With r2SCAN meta-GGA, we obtain for ThIr (Cmcm) a DOS at the Fermi level (SOC included) of 0.57 per eV per atom.
Calculations on Ag15In4Sn (P4/mmm) with r2SCAN meta-GGA yield a DOS at the Fermi level (SOC included) of 0.27 per eV per atom.
Calculations on NiSn4 (P4/mmm) with r2SCAN meta-GGA yield a DOS at the Fermi level (SOC included) of 0.42 per eV per atom.
Calculations on Ag3BiTe4 (Pmn21) with r2SCAN+rVV10 yield a DOS at the Fermi level (SOC included) of 0.56 per eV per atom.
Calculations on FeGa2TeO8 (Cmmm) with r2SCAN+U yield a DOS at the Fermi level (SOC included) of 0.19 per eV per atom.
With r2SCAN meta-GGA, we obtain for La3Ni2Sn7 (Cmmm) a DOS at the Fermi level (SOC included) of 0.37 per eV per atom.
With r2SCAN meta-GGA, we obtain for Cr2Rh3Ir3 (Pm) a DOS at the Fermi level (SOC included) of 0.91 per eV per atom and a SOC-corrected cohesive energy of 5.41 eV per atom.
With r2SCAN meta-GGA, we obtain for La5Ge2Te (I4/mcm) a DOS at the Fermi level (SOC included) of 0.71 per eV per atom.